CsRbSn2O3 [R-3m] (wavelength: 580, thickness: 600, diameter: 10, bias: 0.5, gap: HSE06, bands: semilocal) was studied in HSE06, with r2SCAN's spin-orbit correction, where its calculated bandgap of the photodiode absorber equals 1.61 eV.
Ca3SbN [Pm-3m] was studied in HSE06, with r2SCAN's spin-orbit correction, where its calculated bandgap of the photodiode absorber equals 1.00 eV.